Calculated properties

Crystal & Symmetry & Functional & Remark & Result \\
\hline
K4Pb3O8 & R-3m & r2SCAN & - & magnetic moment per formula unit 0.00 μB \\
CrTiZrN3 & P3m1 & LDA & another spin order may be lower & total magnetic moment 2.09 μB/formula unit \\
Sr5Ta2O10 & P2_1 & r2SCANh & - & total magnetic moment 0.00 μB per formula unit \\
Ca2NiOsO6 & P21/c & r2SCANh & - & magnetic moment per formula unit 0.00 μB \\
Ni7Ti2O11 & C2/m & r2SCAN+U & - & total magnetic moment 0.00 μB per formula unit \\
Ca(OCN)2 & Fdd2 & r2SCAN & - & net magnetic moment 0.00 μB/formula unit \\
MgScAlO4 & P2/m & r2SCAN+rVV10 & - & magnetic moment 0.00 μB/formula unit \\
Cr2Mn3C2 & C2/c & r2SCAN & - & net moment 3.04 μB/formula unit \\
Al5As3S3 & Cm & r2SCAN & - & net moment 0.00 μB/formula unit \\
Ca2C6P & P-3m1 & r2SCAN+rVV10 & - & net magnetic moment 0.00 μB per formula unit \\
CaNi5 & P6/mmm & PBE & - & total magnetic moment 2.24 μB per formula unit \\
MnFeCrSe4 & P4122 & r2SCAN & - & total magnetic moment 3.00 μB/formula unit \\